IrZr4C2 in Cmcm by r²SCAN -> ΔE_hull 50 meV/atom, cohesive energy 7.32 eV atom⁻¹, electronic DOS g(EF) 0.34 per eV per atom, bare Sommerfeld coefficient 5.67 mJ/(mol K²), D_calc 8.45 g/cm³, ΔEf with SOC -0.873 eV atom⁻¹